{"compound": "intermetallic CuGaAl4", "space_group": "I4_1/amd", "method": "r2SCAN", "K0 [GPa]": 87}
{"compound": "F12K2Rb2SiTi", "space_group": "R-3m", "method": "r2SCAN", "K0 [GPa]": 22}